DFT results

CoInGa2O6 (space group C2/c)
functional: r2SCAN+U and HSE06
highest polar LO phonon frequency: 768 cm-1

hexagonal Ca₁₀V₃O₁₂(PO₄)₃F₂ (space group #174)
functional: r2SCAN
highest polar LO phonon frequency: 1093 cm-1